- H8 Mg2 Ra1 Ru1 in P4₂/mmc: r²SCAN Ru-site Vzz -8.04 ×10²¹ V/m², (Vxx − Vyy)/Vzz at the Ru site 0.00, unsigned quadrupole coupling constant (QCC) of Ru 89.4 MHz, position of the highest-frequency peak in the ruthenium NQR spectrum 26.8 MHz
- Cu1 Sc2 in Cmcm: r²SCAN Cu-site Vzz -1.74 ×10²¹ V/m², (Vxx − Vyy)/Vzz at the Cu site 0.08, unsigned quadrupole coupling constant (QCC) of Cu 9.24 MHz, position of the highest-frequency peak in the copper NQR spectrum 4.62 MHz
- Ni1 Te2 V1 in Cmce: r²SCAN+rVV10 Ni-site Vzz -0.51 ×10²¹ V/m², (Vxx − Vyy)/Vzz at the Ni site 0.43, unsigned quadrupole coupling constant (QCC) of Ni 1.98 MHz, position of the highest-frequency peak in the nickel NQR spectrum 1.02 MHz, V-site Vzz -2.36 ×10²¹ V/m², (Vxx − Vyy)/Vzz at the V site 0.33
- Na3ZrF7 in Cm: r²SCAN Zr-site Vzz 3.20 ×10²¹ V/m², (Vxx − Vyy)/Vzz at the Zr site 0.13, unsigned quadrupole coupling constant (QCC) of Zr 13.6 MHz, position of the highest-frequency peak in the zirconium NQR spectrum 4.07 MHz
- RbNaMg2As2 in P4mm: r²SCAN+rVV10 Rb-site Vzz -1.13 ×10²¹ V/m², (Vxx − Vyy)/Vzz at the Rb site 0.00, unsigned quadrupole coupling constant (QCC) of Rb 3.64 MHz, position of the highest-frequency peak in the rubidium NQR spectrum 1.82 MHz, Na-site Vzz 0.86 ×10²¹ V/m², (Vxx − Vyy)/Vzz at the Na site 0.00
- Bi6 Mn1 Te10 in R-3m: r²SCAN+rVV10 Mn-site Vzz 0.59 ×10²¹ V/m², (Vxx − Vyy)/Vzz at the Mn site 0.00, unsigned quadrupole coupling constant (QCC) of Mn 4.67 MHz, position of the highest-frequency peak in the manganese NQR spectrum 1.40 MHz
- Fe1 Rb1 Se3 Zr1 in P2₁/m: r²SCAN+rVV10 Rb-site Vzz -3.53 ×10²¹ V/m², (Vxx − Vyy)/Vzz at the Rb site 0.39, unsigned quadrupole coupling constant (QCC) of Rb 11.4 MHz, position of the highest-frequency peak in the rubidium NQR spectrum 5.84 MHz, Fe-site Vzz -8.33 ×10²¹ V/m², (Vxx − Vyy)/Vzz at the Fe site 0.31
- C₁₈H₈BrCl₂F₃N₄ in P-1: r²SCAN+rVV10 Br-site Vzz 73.2 ×10²¹ V/m², (Vxx − Vyy)/Vzz at the Br site 0.15, unsigned quadrupole coupling constant (QCC) of Br 547 MHz, position of the highest-frequency peak in the bromine NQR spectrum 274 MHz
- Al4 Ca1 O7 in Pmn2₁: r²SCAN Ca-site Vzz -1.60 ×10²¹ V/m², (Vxx − Vyy)/Vzz at the Ca site 0.30, unsigned quadrupole coupling constant (QCC) of Ca 1.58 MHz, position of the highest-frequency peak in the calcium NQR spectrum 0.335 MHz
- Ag1 Al1 Ca1 F6 in P-31c: r²SCAN Ag-site Vzz 2.35 ×10²¹ V/m², (Vxx − Vyy)/Vzz at the Ag site 0.00, Ca-site Vzz 3.66 ×10²¹ V/m², (Vxx − Vyy)/Vzz at the Ca site 0.00, unsigned quadrupole coupling constant (QCC) of Ca 3.61 MHz, position of the highest-frequency peak in the calcium NQR spectrum 0.774 MHz
- SrTcO4I in C2/m: r²SCAN+rVV10 Sr-site Vzz -1.20 ×10²¹ V/m², (Vxx − Vyy)/Vzz at the Sr site 0.48, unsigned quadrupole coupling constant (QCC) of Sr 8.82 MHz, position of the highest-frequency peak in the strontium NQR spectrum 1.44 MHz, Tc-site Vzz -1.32 ×10²¹ V/m², (Vxx − Vyy)/Vzz at the Tc site 0.76
- tetragonal LaOF in P4/nmm: r²SCAN La-site Vzz 3.51 ×10²¹ V/m², (Vxx − Vyy)/Vzz at the La site 0.00, unsigned quadrupole coupling constant (QCC) of La 17.5 MHz, position of the highest-frequency peak in the lanthanum NQR spectrum 3.74 MHz, O-site Vzz 0.148 ×10²¹ V/m², (Vxx − Vyy)/Vzz at the O site 0.00
- Cl13 Fr2 in P-1: r²SCAN+rVV10 Fr-site Vzz -6.18 ×10²¹ V/m², (Vxx − Vyy)/Vzz at the Fr site 0.96
- Sb4 Sn1 Sr2 in P-4m2: r²SCAN+rVV10 Sr-site Vzz -2.16 ×10²¹ V/m², (Vxx − Vyy)/Vzz at the Sr site 0.22, unsigned quadrupole coupling constant (QCC) of Sr 15.9 MHz, position of the highest-frequency peak in the strontium NQR spectrum 2.64 MHz, Sn-site Vzz 0.18 ×10²¹ V/m², (Vxx − Vyy)/Vzz at the Sn site 0.00
- As2 Fe1 O8 Y1 in I-4m2: r²SCAN+U Y-site Vzz 4.06 ×10²¹ V/m², (Vxx − Vyy)/Vzz at the Y site 0.00, Fe-site Vzz -1.25 ×10²¹ V/m², (Vxx − Vyy)/Vzz at the Fe site 0.01
- Ge1 Ni3 Ta2 in P6₃/mmc: r²SCAN Ta-site Vzz -5.65 ×10²¹ V/m², (Vxx − Vyy)/Vzz at the Ta site 0.00, unsigned quadrupole coupling constant (QCC) of Ta 433 MHz, position of the highest-frequency peak in the tantalum NQR spectrum 92.7 MHz, Ni-site Vzz 0.60 ×10²¹ V/m², (Vxx − Vyy)/Vzz at the Ni site 0.67
- O24 P6 Sb1 V5 in P1: r²SCAN+U Sb-site Vzz 3.33 ×10²¹ V/m², (Vxx − Vyy)/Vzz at the Sb site 0.89, unsigned quadrupole coupling constant (QCC) of Sb 43.7 MHz, position of the highest-frequency peak in the antimony NQR spectrum 11.8 MHz
- Ag4 Te3 in Fd-3m: r²SCAN+rVV10 Ag-site Vzz -6.64 ×10²¹ V/m², (Vxx − Vyy)/Vzz at the Ag site 0.00
- Cu3 Te4 Ti1 in P-43m: r²SCAN+rVV10 Cu-site Vzz -1.15 ×10²¹ V/m², (Vxx − Vyy)/Vzz at the Cu site 0.00, unsigned quadrupole coupling constant (QCC) of Cu 6.12 MHz, position of the highest-frequency peak in the copper NQR spectrum 3.06 MHz, Ti-site Vzz 0.00 ×10²¹ V/m², Te-site Vzz -16.9 ×10²¹ V/m²
- Bi1 P1 Se2 Y4 in P2/m: r²SCAN+rVV10 Bi-site Vzz 3.01 ×10²¹ V/m², (Vxx − Vyy)/Vzz at the Bi site 0.65, unsigned quadrupole coupling constant (QCC) of Bi 30.8 MHz, position of the highest-frequency peak in the bismuth NQR spectrum 4.95 MHz, P-site Vzz 0.64 ×10²¹ V/m², (Vxx − Vyy)/Vzz at the P site 0.75
- Ba4 Cu1 Ir1 Zn2 in P-6m2: r²SCAN+rVV10 Cu-site Vzz 4.90 ×10²¹ V/m², (Vxx − Vyy)/Vzz at the Cu site 0.00, unsigned quadrupole coupling constant (QCC) of Cu 26.1 MHz, position of the highest-frequency peak in the copper NQR spectrum 13.0 MHz
- Co3 Pd1 Sc2 in P6₃/mmc: r²SCAN Sc-site Vzz -0.16 ×10²¹ V/m², (Vxx − Vyy)/Vzz at the Sc site 0.00, unsigned quadrupole coupling constant (QCC) of Sc 0.857 MHz, position of the highest-frequency peak in the scandium NQR spectrum 0.184 MHz, Co-site Vzz 0.97 ×10²¹ V/m², (Vxx − Vyy)/Vzz at the Co site 0.14
- BaSrPb in Pnma: r²SCAN Ba-site Vzz 5.16 ×10²¹ V/m², (Vxx − Vyy)/Vzz at the Ba site 0.44, unsigned quadrupole coupling constant (QCC) of Ba 29.4 MHz, position of the highest-frequency peak in the barium NQR spectrum 15.2 MHz, Sr-site Vzz 1.67 ×10²¹ V/m², (Vxx − Vyy)/Vzz at the Sr site 0.08
- Ag1 Sn2 Sr1 Zn1 in I-4m2: r²SCAN Sr-site Vzz 1.44 ×10²¹ V/m², (Vxx − Vyy)/Vzz at the Sr site 0.00, unsigned quadrupole coupling constant (QCC) of Sr 10.6 MHz, position of the highest-frequency peak in the strontium NQR spectrum 1.77 MHz, Ag-site Vzz -4.16 ×10²¹ V/m², (Vxx − Vyy)/Vzz at the Ag site 0.00
- KSrMnI5 in C2/c: r²SCAN+U+rVV10 K-site Vzz 1.61 ×10²¹ V/m², (Vxx − Vyy)/Vzz at the K site 0.31, unsigned quadrupole coupling constant (QCC) of K 2.35 MHz, position of the highest-frequency peak in the potassium NQR spectrum 1.19 MHz, Sr-site Vzz -4.30 ×10²¹ V/m², (Vxx − Vyy)/Vzz at the Sr site 0.33
- Ag12 Ca1 in I4/mmm: r²SCAN Ca-site Vzz -0.04 ×10²¹ V/m², (Vxx − Vyy)/Vzz at the Ca site 0.00, unsigned quadrupole coupling constant (QCC) of Ca 0.040 MHz, position of the highest-frequency peak in the calcium NQR spectrum 0.008 MHz
- Au1 Ca5 Rh2 in I4/mcm: r²SCAN Rh-site Vzz -3.08 ×10²¹ V/m², (Vxx − Vyy)/Vzz at the Rh site 0.06
- SrLaCuRuO6 in Pc: r²SCAN+U Sr-site Vzz -4.89 ×10²¹ V/m², (Vxx − Vyy)/Vzz at the Sr site 0.53, unsigned quadrupole coupling constant (QCC) of Sr 36.1 MHz, position of the highest-frequency peak in the strontium NQR spectrum 5.87 MHz, La-site Vzz -10.8 ×10²¹ V/m², (Vxx − Vyy)/Vzz at the La site 0.50
- Ag3 S4 V1 in C2/c: r²SCAN V-site Vzz -1.73 ×10²¹ V/m², (Vxx − Vyy)/Vzz at the V site 0.31, unsigned quadrupole coupling constant (QCC) of V 2.17 MHz, position of the highest-frequency peak in the vanadium NQR spectrum 0.461 MHz
- Mg3Cu2 in R-3: r²SCAN Cu-site Vzz -3.45 ×10²¹ V/m², (Vxx − Vyy)/Vzz at the Cu site 0.07, unsigned quadrupole coupling constant (QCC) of Cu 18.4 MHz, position of the highest-frequency peak in the copper NQR spectrum 9.19 MHz
- Fe2 N1 Ta4 in Fd-3m: r²SCAN Fe-site Vzz -1.75 ×10²¹ V/m², (Vxx − Vyy)/Vzz at the Fe site 0.00, N-site Vzz 0.11 ×10²¹ V/m², (Vxx − Vyy)/Vzz at the N site 0.00, unsigned quadrupole coupling constant (QCC) of N 0.055 MHz, position of the highest-frequency peak in the nitrogen NQR spectrum 0.041 MHz
- C₄H₁₂O₁₀Sr in P-1: r²SCAN+rVV10 Sr-site Vzz 2.34 ×10²¹ V/m², (Vxx − Vyy)/Vzz at the Sr site 1, unsigned quadrupole coupling constant (QCC) of Sr 17.2 MHz, position of the highest-frequency peak in the strontium NQR spectrum 2.63 MHz